SrCa2LaS4 [P2/m] was studied in r2SCAN, where its avg. Bader vol. (Sr) equals 18.3 Å3, its avg. Bader vol. (Ca) equals 13.6 Å3, its avg. Bader vol. (La) equals 22.5 Å3 and its avg. Bader vol. (S) equals 32.4 Å3. C₁₂H₈O₄N₂ [P1̄, No. 2] was studied in r²SCAN+rVV10, where its avg. Bader vol. (C) equals 8.7 Å3, its avg. Bader vol. (H) equals 4.5 Å3, its avg. Bader vol. (O) equals 16.6 Å3 and its avg. Bader vol. (N) equals 14.6 Å3. Mn3CrO6 [R-3] was studied in r²SCAN+U, where its avg. Bader vol. (Mn) equals 8.3 Å3, its avg. Bader vol. (Cr) equals 7.4 Å3 and its avg. Bader vol. (O) equals 11.7 Å3. Within r²SCAN+rVV10, Cs₃RbCd₂Cl₈ [P3̄m1, No. 164] is found to have an avg. Bader vol. (Cs) of 42.8 Å3, an avg. Bader vol. (Rb) of 25.1 Å3, an avg. Bader vol. (Cd) of 20.2 Å3 and an avg. Bader vol. (Cl) of 38.5 Å3. LiAgBr₂ [P3m1, No. 156] was studied in r²SCAN+rVV10, where its avg. Bader vol. (Li) equals 3.9 Å3, its avg. Bader vol. (Ag) equals 24.4 Å3 and its avg. Bader vol. (Br) equals 39.7 Å3. Within r²SCAN+rVV10, RbTl₂TcBr₈ [P2/m, No. 10] is found to have an avg. Bader vol. (Rb) of 29.5 Å3, an avg. Bader vol. (Tl) of 28.7 Å3, an avg. Bader vol. (Tc) of 13.8 Å3 and an avg. Bader vol. (Br) of 36.5 Å3. Within r2SCAN, LaNiAuSi₂ [I4̄m2, No. 119] is found to have an avg. Bader vol. (La) of 20.4 Å3, an avg. Bader vol. (Ni) of 14.4 Å3, an avg. Bader vol. (Au) of 22.0 Å3 and an avg. Bader vol. (Si) of 16.3 Å3. Within r2SCAN, PrCoGa [Pnma, No. 62] is found to have an avg. Bader vol. (Pr) of 21.3 Å3, an avg. Bader vol. (Co) of 17.5 Å3 and an avg. Bader vol. (Ga) of 20.7 Å3. Within r2SCAN, Y2MgRu [Pnma] is found to have an avg. Bader vol. (Y) of 20.1 Å3, an avg. Bader vol. (Mg) of 19.5 Å3 and an avg. Bader vol. (Ru) of 42.3 Å3. Within r²SCAN+U, TiO [P-6m2] is found to have an avg. Bader vol. (Ti) of 9.5 Å3 and an avg. Bader vol. (O) of 9.8 Å3. Y₅Cu₂Al [I4/mcm, No. 140] was studied in r2SCAN, where its avg. Bader vol. (Y) equals 20.0 Å3, its avg. Bader vol. (Cu) equals 28.5 Å3 and its avg. Bader vol. (Al) equals 41.3 Å3. Pd₅Te₆ [C2/m, No. 12] was studied in r2SCAN, where its avg. Bader vol. (Pd) equals 18.6 Å3 and its avg. Bader vol. (Te) equals 28.1 Å3. Y5Pd4Al [P4/mmm] was studied in r2SCAN, where its avg. Bader vol. (Y) equals 15.9 Å3, its avg. Bader vol. (Pd) equals 27.5 Å3 and its avg. Bader vol. (Al) equals 29.1 Å3. Within r²SCAN+rVV10, LaBiTe [Pnma, No. 62] is found to have an avg. Bader vol. (La) of 23.5 Å3, an avg. Bader vol. (Bi) of 33.9 Å3 and an avg. Bader vol. (Te) of 40.7 Å3. Within r²SCAN+rVV10, CsKNbSeS₂ [P1̄, No. 2] is found to have an avg. Bader vol. (Cs) of 39.4 Å3, an avg. Bader vol. (K) of 22.6 Å3, an avg. Bader vol. (Nb) of 16.1 Å3, an avg. Bader vol. (Se) of 45.0 Å3 and an avg. Bader vol. (S) of 37.3 Å3. C₁₀H₁₂Br₂O₄ [P2₁/c, No. 14] was studied in r²SCAN+rVV10, where its avg. Bader vol. (C) equals 9.0 Å3, its avg. Bader vol. (H) equals 5.7 Å3, its avg. Bader vol. (O) equals 15.6 Å3 and its avg. Bader vol. (Br) equals 33.4 Å3.